We ran r²SCAN+rVV10 on Tl<sub>2</sub>PuO<sub>2</sub>Cl<sub>4</sub> (space group C2/m, monoclinic) and found that its B<sub>0</sub> is 23 GPa.